Computed values

crystal; symmetry; case; method; result; measured
rhombohedral LiMoN₂; No. 160; -; PBEsol; volume per atom 9.5 A^3/atom; -
orthorhombic Rb₅LaO₄; No. 59; -; r²SCAN; "crystal density 3.97 g/cm³; formation energy with respect to competing phases 8 meV per atom; E_coh 3.66 eV atom⁻¹"; -
HT-CuCN; R3m; -; r²SCAN; "crystal density 3.05 g/cm³; formation energy with respect to competing phases 361 meV per atom; E_coh 5.08 eV atom⁻¹"; CuCN (phase not stated): density = 2.9 g/cm³ (given as specific gravity)
trigonal ordered Ga₀.₅Al₀.₅BN₂; No. 156; (112̄0)-oriented surface, thickness t = 7.2 Å; r²SCAN; surface ionization potential (IP) 5.25 eV; -